Q: What does r2SCAN meta-GGA give for Sc2PdGe [P21/m]?
A: The volume of the unit cell (8 atoms) is 153.1 Å³ and the volume per atom is 19.14 Å³.

Task: estimate the SevenNet-l3i5 (machine-learned potential) result for tetragonal BaNiPb3 [I4mm, tetragonal].
Answer: conventional cell volume (Z = 2) 291.5 Å³

Q: What does r2SCAN meta-GGA give for FeTeSe [Pmn21]?
A: The cell volume V is 112.7 Å³ and the number of atoms in the cell is 6.

Q: What does DFT (PBEsol) give for Nb2WMo4 [Fmm2]?
A: The cell volume V (28 atoms) is 445.7 Å³ and the volume per atom is 15.92 Å³.

Q: What does r2SCAN meta-GGA give for trigonal Hf2N2S [P-3m1, trigonal]?
A: The cell volume V (5 atoms) is 71.10 Å³ and the volume per atom is 14.22 Å³.

Task: estimate the vdW-DF-cx result for zinc-blende SiGe.
Answer: cell volume (8 atoms) 175.5 Å³

Q: What does PET-OMAD-S (machine-learned potential) give for trigonal NbRu3Al2 [P-3m1, trigonal]?
A: The volume of the unit cell is 83.62 Å³, the number of formula units Z is 1 and the volume per atom is 13.94 Å³.

Task: estimate the r2SCAN meta-GGA result for As2O3 [R3m].
Answer: conventional cell volume (hexagonal axes) 279.3 Å³, number of formula units Z 3 and volume per atom 18.62 Å³